Computed values

Task: estimate the r2SCAN+rVV10 result for the thallium chloride TlCl (space group No. 63).
Answer: unit cell volume 235.2 Å³, number of atoms in the cell 8 and volume per atom 29.40 Å³

Task: estimate the PBE result for MoCu2Al intermetallic (space group No. 123).
Answer: volume of the unit cell (4 atoms) 53.93 Å³

Task: estimate the r2SCAN result for Np(SeO3)2 (space group P21/c).
Answer: unit-cell volume (36 atoms) 531.7 Å³

Task: estimate the r2SCAN result for the zinc scandium oxide Zn2Sc2O5 (space group No. 15).
Answer: cell volume V (36 atoms) 439.6 Å³

Task: estimate the MACE-MPA-0 (machine-learned potential) result for SrHfGe2O6 (space group No. 216).
Answer: unit cell volume (40 atoms) 495.1 Å³ and volume per atom 12.38 Å³

Task: estimate the optB88-vdW result for zincblende CdTe (space group No. 216).
Answer: conventional cell volume (Z = 4) 292.4 Å³

Task: estimate the PET-OMAD-S+D3(BJ) (machine-learned potential) result for the magnesium cadmium sulfide MgCd5S6 (space group No. 156).
Answer: unit cell volume (Z = 1) 284.2 Å³ and volume per atom 23.68 Å³

Q: What does PBEsol give for B2CS (space group No. 122)?
A: The unit cell volume (Z = 4) is 139.3 Å³ and the volume per atom is 8.708 Å³.

Q: What does PBE give for Ge3SiO8 (space group No. 65)?
A: The cell volume V is 223.2 Å³ and the number of formula units Z is 2.

Task: estimate the r2SCAN+rVV10 result for the thallium thorium bromide Tl3ThBr7 (space group No. 8).
Answer: unit cell volume (Z = 2) 786.1 Å³

Q: What does r2SCAN give for the silver antimonide Ag5Sb (space group No. 65)?
A: The conventional cell volume is 223.7 Å³ and the number of formula units Z is 2.

Q: What does r2SCAN+rVV10 give for Mo2Te3Se (space group No. 160)?
A: The volume of the conventional unit cell (hexagonal axes, 36 atoms) is 884.9 Å³ and the volume per atom is 24.58 Å³.

Q: What does optB88-vdW give for TaNbCN (space group No. 187)?
A: The unit-cell volume is 90.54 Å³ and the number of atoms in the cell is 8.

Q: What does r2SCANh give for Zn16Se15S (space group No. 8)?
A: The unit cell volume is 1443 Å³ and the number of formula units Z is 2.

Task: estimate the PET-MAD-S 1.6 (machine-learned potential) result for SrLaCdIn intermetallic (space group No. 216).
Answer: volume of the conventional unit cell 498.2 Å³ and number of atoms in the cell 16

Task: estimate the PET-OMat-S (machine-learned potential) result for the molybdenum titanium niobium nitride MoTi3NbN5 (space group No. 107).
Answer: cell volume V (20 atoms) 200.9 Å³

Task: estimate the PBEsol result for MnFe2Al (space group I4/mmm).
Answer: cell volume V 87.63 Å³ and number of formula units Z 2

Task: estimate the HSE06 result for Pd2CuAl3 intermetallic (space group No. 123).
Answer: unit cell volume 83.42 Å³ and number of atoms in the cell 6

Task: estimate the r2SCAN result for ScMo2B6 (space group R-3m).
Answer: unit cell volume (hexagonal axes, 27 atoms) 251.9 Å³

Q: What does r2SCAN give for rocksalt SiC?
A: The volume of the unit cell (8 atoms) is 65.36 Å³.

Q: What does rev-vdW-DF2 give for Sc4Zr (space group I4/m)?
A: The volume of the conventional unit cell (10 atoms) is 233.3 Å³.

Q: What does PET-OMat-S (machine-learned potential) give for the hafnium niobium molybdenum nitride Hf4NbMoN6 (space group No. 38)?
A: The conventional cell volume is 270.1 Å³ and the number of formula units Z is 2.

Q: What does PBEsol give for Tl2CuSbS4 (space group No. 121)?
A: The volume of the conventional unit cell (16 atoms) is 428.6 Å³ and the volume per atom is 26.79 Å³.

Task: estimate the r2SCAN result for Ca2MgHgBi4 (space group I-4m2).
Answer: unit cell volume 471.4 Å³, number of formula units Z 2 and volume per atom 29.46 Å³